| Formula | Space group | System | Functional | Result | expt. |
|---|---|---|---|---|---|
| barium zinc tungstate (Ba2ZnWO6) | #225 | - | DFT (r2SCAN) | S$_{vib}$ at 50 K 20 J/(mol K); S$_{vib}$ at 100 K 72 J/(mol K); S$_{vib}$ at 200 K 167 J/(mol K); S$_{vib}$ at 298 K 243 J/(mol K); S$_{vib}$ at 600 K 398 J/(mol K); S$_{vib}$ at 1000 K 521 J/(mol K) | - |
| AgTeCl | C2/m | - | r2SCAN+rVV10 | distance to the convex hull 110 meV per atom; crystal binding energy relative to isolated atoms 2.67 eV atom⁻¹; density of states at the Fermi level 0.34 per eV per atom; γ$_{bare}$ 2.40 mJ/(mol K²); crystallographic density D$_{x}$ 5.21 g/cm³; formation energy E$_{f}$ calculated with spin–orbit coupling (SOC) -0.342 eV atom⁻¹ | - |
| YBiTe3 | P21/m | - | r2SCAN+rVV10 | C$_{V}$ at 50 K 70.0 J/(mol K); C$_{V}$ at 100 K 104.5 J/(mol K); C$_{V}$ at 200 K 119.0 J/(mol K); C$_{V}$ at 298 K 122.0 J/(mol K); C$_{V}$ at 600 K 124.0 J/(mol K); C$_{V}$ at 1000 K 124.5 J/(mol K) | - |
| β′-CuZn | - | - | DFT (r2SCAN) | distance to the convex hull 2 meV per atom; crystal binding energy relative to isolated atoms 2.79 eV atom⁻¹; density of states at the Fermi level 0.23 per eV per atom; γ$_{bare}$ 1.10 mJ/(mol K²); crystallographic density D$_{x}$ 8.61 g/cm³ | density 8.32 g/cm³ (zhanghengite, calculated from X-ray cell) |
| Mg3Rh2PtIn3 | P-62m | - | DFT (r2SCAN) | distance to the convex hull 64 meV per atom; crystal binding energy relative to isolated atoms 3.73 eV atom⁻¹; density of states at the Fermi level 0.40 per eV per atom; γ$_{bare}$ 8.55 mJ/(mol K²); crystallographic density D$_{x}$ 8.54 g/cm³; formation energy E$_{f}$ calculated with spin–orbit coupling (SOC) -0.512 eV atom⁻¹ | - |
| Hf3ZrN | Pm-3m | - | PET-OMAD-S (machine-learned potential) | lowest zone-center optical phonon frequency (negative if imaginary) 123.7 cm-1; mean linear expansion coefficient α at room temperature 5.581 ppm/K; macroscopic Grüneisen parameter at room temperature 1.094; C$_{p}$(300 K) 113.00 J/(mol K); S(298.15 K) 169.95 J/(mol K) | - |
| HfRuIrGa | #216 | - | PBEsol+DMFT | electronic specific-heat coefficient γ 0.716 mJ/(mol K²) | - |
| Hf$_{4}$ZrTi$_{3}$O$_{4}$ | #8 | - | PBEsol+DMFT | electronic specific-heat coefficient γ 9.00 mJ/(mol K²) | - |
| NbPdTe$_{2}$ | #14 | - | r2SCAN+rVV10, harmonic, at constant volume | harmonic heat capacity C$_{V}$ at 298 K (r2SCAN) 96.0 J/(mol K) | - |
| IrSi64 | R-3m | - | DFT (r2SCAN) | distance to the convex hull 58 meV per atom; crystal binding energy relative to isolated atoms 4.67 eV atom⁻¹; density of states at the Fermi level 0.14 per eV per atom; γ$_{bare}$ 21.4 mJ/(mol K²); crystallographic density D$_{x}$ 2.54 g/cm³; formation energy E$_{f}$ calculated with spin–orbit coupling (SOC) 0.032 eV atom⁻¹ | - |
| NaCl-type tin monoarsenide (SnAs) | - | P = 2 GPa | DFT (PBEsol) | mean linear expansion coefficient α at room temperature 13.49 ppm/K; macroscopic Grüneisen parameter at room temperature 1.886; C$_{p}$(300 K) 50.08 J/(mol K); S(298.15 K) 82.68 J/(mol K) | - |
| Sc$_{2}$CoCuIn$_{4}$ | #38 | - | DFT (r2SCAN) | distance to the convex hull 72 meV per atom; crystal binding energy relative to isolated atoms 3.58 eV atom⁻¹; density of states at the Fermi level 0.45 per eV per atom; γ$_{bare}$ 8.56 mJ/(mol K²); crystallographic density D$_{x}$ 7.23 g/cm³ | - |
| tin hexaselenohypodiphosphate (Sn2P2Se6) | #14 | - | r2SCAN+rVV10 | C$_{V}$ at 50 K 109 J/(mol K); C$_{V}$ at 100 K 169 J/(mol K); C$_{V}$ at 200 K 214 J/(mol K); C$_{V}$ at 298 K 230 J/(mol K); C$_{V}$ at 600 K 244 J/(mol K); C$_{V}$ at 1000 K 247 J/(mol K) | - |
| La4NiIn | C2/c | - | DFT (r2SCAN) | distance to the convex hull 74 meV per atom; crystal binding energy relative to isolated atoms 4.10 eV atom⁻¹; density of states at the Fermi level 0.81 per eV per atom; γ$_{bare}$ 11.46 mJ/(mol K²); crystallographic density D$_{x}$ 6.53 g/cm³ | - |
| La$_{2}$NiRh$_{4}$As$_{3}$ | #115 | - | DFT (r2SCAN) | distance to the convex hull 27 meV per atom; crystal binding energy relative to isolated atoms 5.22 eV atom⁻¹; density of states at the Fermi level 0.63 per eV per atom; γ$_{bare}$ 14.9 mJ/(mol K²); crystallographic density D$_{x}$ 8.93 g/cm³ | - |
| La$_{4}$AgIn$_{12}$ | #229 | - | DFT (r2SCAN) | distance to the convex hull 1 meV per atom; crystal binding energy relative to isolated atoms 3.35 eV atom⁻¹; density of states at the Fermi level 0.44 per eV per atom; γ$_{bare}$ 17.7 mJ/(mol K²); crystallographic density D$_{x}$ 7.54 g/cm³ | - |
| AgTa$_{2}$Te$_{4}$ | #6 | - | r2SCAN+rVV10, harmonic | upper edge divided by lower edge of the lowest-frequency gap in the r2SCAN phonon spectrum (set to 1 without a gap) 1; r2SCAN ZPE 22.3 meV per atom; entropy of lattice vibrations at 298 K at the r2SCAN level 295.4 J/(mol K) | - |
| Nb2Re2S5Te3 | P3m1 | - | PBEsol+DMFT | electronic specific-heat coefficient γ 27.53 mJ/(mol K²) | - |
| LiVPO | #51 | - | PBEsol+DMFT | electronic specific-heat coefficient γ 17.172 mJ/(mol K²) | - |
| Ta$_{3}$Ir$_{2}$PdGaIn$_{2}$ | #38 | - | PBEsol+DMFT | electronic specific-heat coefficient γ 9.225 mJ/(mol K²) | - |
| LaNi$_{2}$AsN | #63 | - | PBEsol+DMFT | electronic specific-heat coefficient γ 11.000 mJ/(mol K²) | - |
| Sc$_{5}$Zn$_{24}$ | #217 | - | DFT (r2SCAN) | distance to the convex hull 34 meV per atom; crystal binding energy relative to isolated atoms 2.16 eV atom⁻¹; density of states at the Fermi level 0.30 per eV per atom; γ$_{bare}$ 20.6 mJ/(mol K²); crystallographic density D$_{x}$ 6.64 g/cm³ | - |
| Cd$_{2}$InVAs$_{4}$ | #82 | (001) plane strained biaxially by +1.5% | PBEsol+DMFT | electronic specific-heat coefficient γ 1.512 mJ/(mol K²) | - |
| LaGdPd$_{2}$P$_{2}$O$_{2}$ | #99 | - | DFT (r2SCAN) | distance to the convex hull 55 meV per atom; crystal binding energy relative to isolated atoms 5.63 eV atom⁻¹; density of states at the Fermi level 0.33 per eV per atom; γ$_{bare}$ 6.24 mJ/(mol K²); crystallographic density D$_{x}$ 7.30 g/cm³ | - |